Computed values

| Crystal | Space group | Method | Volume of the conventional unit cell (hexagonal axes) [Å³] | Number of formula units Z |
|---|---|---|---|---|
| CaZrO3 | R3c | HSE06 | 395.5 | 6 |